Simulation summary

## CrRh in No. 51
OFR2 results
enthalpy of formation: -0.04 eV per atom

## MoNbS3 in No. 11
r2SCAN meta-GGA results
enthalpy of formation: -1.05 eV per atom